r²SCAN+U predicts that beta-NiB4O7 has a ⟨q_Bader⟩(Ni) of 1.41 e, a ⟨q_Bader⟩(B) of 2.44 e and a ⟨q_Bader⟩(O) of -1.59 e.
r2SCAN gives TaIr on Si(110) an interface energy of 0.52 J/m2.
r2SCAN gives Zn4SSePo2 in I-42m (+1% uniaxial strain along [110]) an atomic volume of 26 Å³/atom.
r2SCAN gives the (11-1) face of La5Pt2 in C2/c, monoclinic a γ_surf of 0.8 J/m2.
r²SCAN+rVV10 predicts that CsLaZn2Cl8 in R-3, rhombohedral has an atomic volume of 28 Å³/atom.
r²SCAN with HSE06 band edges gives a N_O center in RbZn2(HPO4)(PO4) in P-1, triclinic (2i site at (0.43, 0.7, 0.55), under the growth conditions most favorable for the defect) a defect formation energy at the valence band maximum (q = +1) of 3.29 eV, a defect formation energy at the valence band maximum (q = 0) of 3.55 eV and a defect formation energy at the valence band maximum (q = -1) of 6.58 eV.
r2SCAN predicts that the (103) surface of MgPd3Al2 in P4/mmm (ending in Pd over MgPdAl2) has a γ_surf of 1.4 J/m2.
r2SCAN predicts that CaP2O6 in C2/c has a mean Bader basin volume V_Bader of Ca of 12.2 Å^3, a mean Bader basin volume V_Bader of P of 2.8 Å^3 and a mean Bader basin volume V_Bader of O of 16.6 Å^3.
r²SCAN+rVV10 gives C4H6CdClN3O3S in P-1, triclinic an E_form of -0.5 eV atom⁻¹.
r²SCAN+rVV10 with HSE06 band edges predicts that scheelite ZrGeO4(112) deposited on rhombohedral RbDyO2(0001) (remark: 4f levels left out) has a ΔE_v (ZrGeO4 relative to RbDyO2) of -4.22 eV and a ΔE_c (ZrGeO4 relative to RbDyO2) of -3.43 eV.
PET-OMAD-S (machine-learned potential) gives ordered AlP0.25As0.5Sb0.25 in I-4, tetragonal a Hill-averaged shear modulus G_H of 35.64 GPa, a Young's modulus (Voigt–Reuss–Hill average) of 90.57 GPa, a single-crystal elastic constant C11 of 98.28 GPa, a single-crystal elastic constant C12 of 49.96 GPa, a single-crystal elastic constant C13 of 49.66 GPa and a single-crystal elastic constant C33 of 96.85 GPa.
HSE06 gives InGeTe2 in R-3m (-1.5% biaxial strain in the (0001) plane) a calculated E_g of 0.0 eV.
r²SCAN+U+rVV10 gives K2MnI4 in P2_1/m, monoclinic an absolute local spin moment on Mn including SOC of 4.49 μ_B.
r²SCAN+D3(BJ) gives Zn2GeO4 in R-3, rhombohedral an E_form of -1.7 eV atom⁻¹.
HSE06 gives Rb2Se2 in P-62m, hexagonal a calculated E_g^dir of 2.20 eV, a calculated band gap with SOC of 1.75 eV and a calculated lowest direct energy gap with spin–orbit effects of 2.09 eV.
r2SCAN predicts that ZrMoSi in Pnma, orthorhombic has a square root of the mean-square Fermi velocity of 0.36 ×10⁶ m/s, a logarithmic average phonon frequency ω_log of 23 meV, a root-mean-square phonon energy ħω_2 weighted by electron–phonon coupling of 26 meV, a product λ⟨ω²⟩ of electron-phonon coupling strength and mean-square phonon energy of 240 meV², a phonon energy at 50% of the integrated e-ph coupling strength λ of 23 meV and a maximum phonon energy of 50 meV.
HSE06 with spin–orbit coupling predicts that conduction electrons in Sr6N2Te3 in I4/mmm, tetragonal has a maximum power factor divided by relaxation time at room temperature of 6.3 ×10¹⁰ W/(m K² s), a maximum power factor divided by relaxation time at 600 K of 15 ×10¹⁰ W/(m K² s) and a maximum power factor divided by relaxation time at 900 K of 23 ×10¹⁰ W/(m K² s).
Experimentally, HgAl2S4 (Fd-3m) has a density of 4.68 g/cm³ (spinel, metastable high-pressure phase, X-ray density). r2SCAN predicts that HgAl2S4 in Fd-3m has an energy above hull (E_hull) of 19 meV per atom, a cohesive energy (E_coh) of 3.75 eV atom⁻¹, a D_calc of 4.63 g/cm3 and a formation energy per atom including spin-orbit coupling of -0.976 eV atom⁻¹.
r²SCAN+rVV10 gives amorphous Se0.47Ge0.21S0.2Te0.12 (remark: a learned potential made the glass; this method failed its lab check; its conductivities tend to be low) a κ_AF(600 K) of 0.131 W/m-K.
r2SCAN predicts that Ba2In2O5 in C2/c, monoclinic (remark: has imaginary modes; without LO-TO splitting) has a highest-frequency Γ mode without LO–TO splitting of 656 1/cm.
r²SCAN+U gives Rb2TlMn2F7 in I4/mmm, tetragonal an E_form of -2.8 eV atom⁻¹.
r2SCAN gives ZrCrB2 in Amm2 a zirconium 4d occupation number per atom of 3.0, an occupied Zr 4d band centre relative to E_F of -2.90 eV, a chromium 3d occupation number per atom of 5.1, an occupied Cr 3d band centre relative to E_F of -2.07 eV, a boron 2p occupation number per atom of 2.5 and an occupied B 2p band centre relative to E_F of -4.40 eV.
r2SCAN predicts that the 193Ir Mössbauer resonance in Sc2IrZn in P4/mmm, tetragonal has an Ir isomer shift relative to Ir metal of 1.33 mm/s.
r2SCAN gives NdNi2Ge2 in I4/mmm an atomic volume of 17 Å³/atom.
HSE06 gives ordered Na0.5Li0.5In0.5Ga0.5S2 in P1, triclinic (remark: doubtful: it includes the strain energy of another functional's geometry) an energy per atom referenced to the I-4 atomic arrangement of 75.48 meV per atom.
r2SCAN predicts that Zr2AuAl3 in R-3m, rhombohedral has an incompressibility of 134 GPa.
r²SCAN+U predicts that FeSb2O6 in P4_2/mnm, tetragonal has an elastic tensor component C11 of 256 GPa, an elastic tensor component C12 of 161 GPa, an elastic tensor component C13 of 138 GPa, an elastic tensor component C33 of 409 GPa, an elastic tensor component C44 of 95.2 GPa and an elastic tensor component C66 of 189 GPa.
r²SCAN+rVV10 shifted to the HSE06 gap predicts that Au2(SeO3)2(SeO4) in Cmc2_1, orthorhombic has an index of refraction along a at a wavelength of 589 nm of 2.09, a real part of the refractive index for E ∥ b at 589 nm of 2.30 and a n (E ∥ c, λ = 589 nm) of 2.04.
ensemble Monte Carlo (on r²SCAN's valleys corrected by HSE06) predicts that PbGe5O12 in P-31m, trigonal (bands: hse06, direction: fastest, kelvin: 300, field: 300, length: 50) has a maximum of the electron velocity–field curve of 2.50 10⁷ cm/s, an electric field to reach 90% of the maximum electron drift velocity of 200 kV/cm, a drift velocity of electrons in an electric field of 300 kV/cm of 2.48 10⁷ cm/s, an average carrier energy for electrons under a 300 kV/cm applied field of 0.245 eV, a mean electron velocity over the first 50 nm of travel (E = 300 kV/cm) of 2.49 10⁷ cm/s and an electron mobility parallel to the electric field (Monte Carlo) of 480 cm2/V·s.
HSE06 gives VSb(PO4)2 in P2_1/m, monoclinic a high-frequency dielectric constant of 3.34, a refractive index (RI) of 1.83, a n_max − n_min of 0.171, a sub-gap reflectivity R of 0.086 and an electronic polarizability volume of 16.3 Å³ per formula unit.
r²SCAN+rVV10 gives Rb4SiTe4 in P42/nmc a rubidium 4p occupation number per atom of 6.0, an occupied Rb 4p band center relative to the valence band maximum of -10.89 eV, a silicon 3p occupation number per atom of 2.5, a tellurium 5s occupation number per atom of 1.8, an occupied Te 5s band center relative to the valence band maximum of -9.81 eV and a tellurium 5p occupation number per atom of 4.9.
r²SCAN+U gives BaNi3V2O8(OH)2 in R-3m, rhombohedral a magnetic moment per atom of 0.0 μB/atom.